Computed values

Crystal, Space group, System, Method, Result
BaSr4Te5, I4/mmm, at 600 K, r²SCAN+rVV10, lattice thermal conductivity along the a axis 3.6 W/m-K; LTC along the b-axis 3.6 W/m-K; lattice thermal conductivity along [001] 2.3 W/m-K
SrAl4Sb2O12, I4/m, at 300 K, DFT-r2SCAN, lattice thermal conductivity κL 5.3 W/m-K; κL (isotopically pure) 5.3 W/m-K; phonon thermal conductivity for a grain size of 100 nm 3.8 W/m-K; phononic thermal diffusivity 2.1 mm²/s; isochoric heat capacity Cv 2.56 MJ/(m³ K); heat-capacity-weighted relative anharmonic linewidth (% of phonon frequency) 1.3
Ag1 F6 Tl1 Zn1, No. 163, 300 K, DFT-r2SCAN, lattice thermal conductivity along the a axis 1.0 W/m-K; LTC along the b-axis 1.0 W/m-K; lattice thermal conductivity along [001] 0.73 W/m-K
GaRuO4, P21/c, at 600 K, DFT-r2SCAN, lattice thermal conductivity along the a axis 7.8 W/m-K; LTC along the b-axis 6.9 W/m-K; lattice thermal conductivity along [001] 7.8 W/m-K
Ca1 Te4 Y2, No. 10, 300 K, r²SCAN+rVV10, lattice thermal conductivity along the a axis 3.8 W/m-K; LTC along the b-axis 4.7 W/m-K; lattice thermal conductivity along [001] 2.8 W/m-K
Bi2 Sn1 Te4, No. 166, 300 K, r²SCAN+rVV10, lattice thermal conductivity along the a axis 1.4 W/m-K; LTC along the b-axis 1.4 W/m-K; lattice thermal conductivity along [001] 0.59 W/m-K
Ca1 S4 Sc2, No. 62, 600 K, DFT-r2SCAN, lattice thermal conductivity along the a axis 1.2 W/m-K; LTC along the b-axis 2.7 W/m-K; lattice thermal conductivity along [001] 1.6 W/m-K
Ag1 B1 O4 Zn2, No. 121, 300 K, DFT-r2SCAN, lattice thermal conductivity along the a axis 7.3 W/m-K; LTC along the b-axis 7.3 W/m-K; lattice thermal conductivity along [001] 5.3 W/m-K
Ba1 Nb1 O6 Sb1, No. 163, 600 K, DFT-r2SCAN, lattice thermal conductivity κL 2.1 W/m-K; κL (isotopically pure) 2.1 W/m-K; phonon thermal conductivity for a grain size of 100 nm 1.9 W/m-K; phononic thermal diffusivity 0.86 mm²/s; isochoric heat capacity Cv 2.42 MJ/(m³ K); heat-capacity-weighted relative anharmonic linewidth (% of phonon frequency) 4.8
Mg2NbN3, C2/c, at 600 K, DFT-r2SCAN, lattice thermal conductivity along the a axis 12 W/m-K; LTC along the b-axis 6.4 W/m-K; lattice thermal conductivity along [001] 12 W/m-K
Ba1 O2 Zn1, No. 63, 300 K, DFT-r2SCAN, lattice thermal conductivity κL 4.9 W/m-K; κL (isotopically pure) 4.9 W/m-K; phonon thermal conductivity for a grain size of 100 nm 3.3 W/m-K; phononic thermal diffusivity 2.1 mm²/s; isochoric heat capacity Cv 2.33 MJ/(m³ K); heat-capacity-weighted relative anharmonic linewidth (% of phonon frequency) 3.1
Bi1 Mg2 O6 Sc1, No. 146, 300 K, DFT-r2SCAN, lattice thermal conductivity along the a axis 9.3 W/m-K; LTC along the b-axis 9.3 W/m-K; lattice thermal conductivity along [001] 9.6 W/m-K